PET-MAD-S 1.6 (machine-learned potential) run on GaHg2AuS4 (I-42m) finished: lowest optical phonon frequency at Γ (imaginary shown as negative) = -35.16 cm-1
DFT (r2SCAN) run on wurtzite GaAs (P6_3mc), (11-20) in-plane biaxial strain of -3% finished: lowest optical phonon frequency at Γ (imaginary shown as negative) = 53.31 cm-1
PET-MAD-S 1.6 (machine-learned potential) run on LaScRh (P4/nmm) (remark: doubtful: it relaxed to a cell whose proportions differ from the given one's by over 8%) finished: lowest optical phonon frequency at Γ (imaginary shown as negative) = 37.82 cm-1
SG4 run on HfBa2S2Se2 (I4/mmm) finished: lowest optical phonon frequency at Γ (imaginary shown as negative) = 55.07 cm-1
DFT-PBEsol run on Zn2La2PSbO2 (P4mm), -1.5% uniaxial deformation along [100] finished: lowest optical phonon frequency at Γ (imaginary shown as negative) = 63.74 cm-1
PET-OMat-S (machine-learned potential) run on Ti2NbV2Fe (C2/m), -4.5% biaxial strain in the (100) plane, other dimensions held finished: lowest optical phonon frequency at Γ (imaginary shown as negative) = 120.1 cm-1
HSE03 run on TaGeP (P4/nmm) finished: lowest optical phonon frequency at Γ (imaginary shown as negative) = 88.82 cm-1
DFT (r2SCAN) run on hexagonal CoMnGe, -1.5% uniaxial deformation along [11-20] finished: lowest optical phonon frequency at Γ (imaginary shown as negative) = -74.63 cm-1